Computed values

Q: What does r²SCAN+rVV10 give for KNaHfTe3 (C2/m)?
A: The absolute value of the nuclear quadrupole coupling constant of hafnium is 206 MHz and the highest ν_NQR(Hf) is 43.7 MHz.

Q: What does PET-OMAD-S (machine-learned potential) give for AgBi3S6 (P-1)?
A: The lowest zone-center optical phonon frequency (negative if imaginary) is 35.23 1/cm.

Task: estimate the BLYP result for α-Cl6W (remark: it relaxed far from the starting structure).
Answer: E_f -0.98 eV/atom
Experiment gives it a formation enthalpy of -0.8921 eV/atom (298 K).

Task: estimate the r2SCAN result for the tungsten aluminum germanide W4AlGe (I422, tetragonal) (on the lattice of Ta4AlGe) (remark: without LO-TO splitting).
Answer: highest Γ-point phonon frequency 411 1/cm

Task: estimate the r2SCAN result for Y16Ru5In14 intermetallic (P2/m, monoclinic).
Answer: Y-4d N(EF) per eV per Y atom 0.62, Ru-4d N(EF) per eV per Ru atom 0.51, In-5s N(EF) per eV per In atom 0.029 and In-5p N(EF) per eV per In atom 0.42

Q: What does r2SCAN give for beta-AlNaO2?
A: The calculated bandgap is 4.66 eV.

Q: What does HSE06 give for Cu3S3TeV (R3m, rhombohedral)?
A: The E_f is -0.64 eV/atom.

Q: What does r2SCAN give for ZrPt2Zn2 (P21/m)?
A: The C11 is 254 GPa, the C12 is 137 GPa, the C13 is 136 GPa, the C22 is 248 GPa, the C23 is 111 GPa and the C33 is 263 GPa.

Q: What does r²SCAN + spin-orbit coupling give for Nb2CoPt9 intermetallic (P4/mmm, tetragonal)?
A: The orbital magnetic moment of cobalt with spins along the a axis is 0.089 μB and the Co orbital moment for magnetization along the b axis is 0.079 μB.

Q: What does HSE06 give for the lithium cobalt nitride Li7CoN4 (P42/nmc, tetragonal)?
A: The calculated Eg (direct) is 1.90 eV and the bandgap calculated with spin–orbit coupling (SOC) is 1.76 eV.

Q: What does r2SCAN give for the barium palladium copper phosphide BaPdCuP2 (I-4m2, tetragonal)?
A: The real part of the dielectric function at 633 nm is 0.69 and the imaginary part of the dielectric constant at a wavelength of 633 nm is 11.

Task: estimate the AM05 result for YRu3AlBi (P-6m2).
Answer: net spin moment 0.00 Bohr magnetons per atom